## bilayer with W0.75Mo0.25S2 on top of WTeS
r2SCAN+rVV10 with HSE06 band edges results
E_c(W0.75Mo0.25S2) - E_c(WTeS): 0.447 eV

## HfNCl on PtTeSe
r2SCAN+rVV10 with HSE06 band edges results
E_c(HfNCl) - E_c(PtTeSe): 0.443 eV

## GeS on PbI2
r2SCAN+rVV10 with HSE06 band edges results
E_c(GeS) - E_c(PbI2): 1.16 eV

## PtTe2 on WS2
r2SCAN+rVV10 with HSE06 band edges results
E_c(PtTe2) - E_c(WS2): -0.140 eV

## bilayer with SnSb2Te4 on top of MoSe2
r2SCAN+rVV10 with HSE06 band edges results
E_c(SnSb2Te4) - E_c(MoSe2): -0.609 eV

## bilayer with W0.25Mo0.75Te2 on top of WS2
r2SCAN+rVV10 with HSE06 band edges results
E_c(W0.25Mo0.75Te2) - E_c(WS2): 0.129 eV

## bilayer with PtTe2 on top of ZrNI
r2SCAN+rVV10 with HSE06 band edges results
E_c(PtTe2) - E_c(ZrNI): 0.358 eV

## bilayer with ScOBr on top of MgPSe3
r2SCAN+rVV10 with HSE06 band edges results
E_c(ScOBr) - E_c(MgPSe3): 0.249 eV

## bilayer with WSeTe on top of WSSe
r2SCAN+rVV10 with HSE06 band edges results
E_c(WSeTe) - E_c(WSSe): 0.138 eV

## InSe on PtTeSe
r2SCAN+rVV10 with HSE06 band edges results
E_c(InSe) - E_c(PtTeSe): 0.407 eV

## bilayer with InSe on top of PdSe2
r2SCAN+rVV10 with HSE06 band edges results
E_c(InSe) - E_c(PdSe2): -0.385 eV

## bilayer with WSi2N4 on top of GaS
r2SCAN+rVV10 with HSE06 band edges results
E_c(WSi2N4) - E_c(GaS): 0.557 eV